Calculated properties

## TiMo₃Sn₂ (C2/m)
DFT (r2SCAN) results
unit-cell volume (Z = 16): 1858 Å³
volume per atom: 19.35 Å³

## SnPtS₄ (P3̄m1)
MACE-MPA-0+D3(BJ) (machine-learned potential) results
unit-cell volume (6 atoms): 124.1 Å³

## TaNb (Cmmm)
MACE-MPA-0 (machine-learned potential) results
unit-cell volume (4 atoms): 73.28 Å³
volume per atom: 18.32 Å³

## Sr₂IrTaO₆ (Fm3̄m)
DFT (r2SCAN) results
unit-cell volume (Z = 4): 508.4 Å³

## TiNbAu (P4/nmm)
SevenNet-l3i5 (machine-learned potential) results
unit-cell volume: 105.7 Å³
number of formula units Z: 2

## Sc₂Ru₃Sn₂ (I4/mmm)
DFT (r2SCAN) results
unit-cell volume: 245.8 Å³
number of atoms in the cell: 14

## ZrSSe (P3m1)
DFT (LDA) results
unit-cell volume (3 atoms): 66.86 Å³

## In₂SeS (P3m1)
optB88-vdW results
unit-cell volume: 233.7 Å³
number of formula units Z: 2
volume per atom: 29.21 Å³

## Tl₆W₂TeO₁₈ (P2₁)
r2SCAN+rVV10 results
unit-cell volume: 711.2 Å³
number of formula units Z: 2
volume per atom: 13.17 Å³

## V4GaAsN2 (P-6m2)
DFT (r2SCAN) results
unit-cell volume (8 atoms): 94.64 Å³

## AgGaSTe (I212121)
HISS results
unit-cell volume (16 atoms): 410.6 Å³

## Y₈As₃PTe₄ (R3̄m)
r2SCAN+rVV10 results
unit-cell volume (hexagonal axes): 1268 Å³
number of formula units Z: 3